A random alloy of Ti0.744Zr0.256S2 (P-3m1) was studied in r2SCAN+rVV10, where its mean nearest neighbour distances (Ti–S) equals 2.43 Å and its mean nearest neighbour distances (Zr–S) equals 2.54 Å.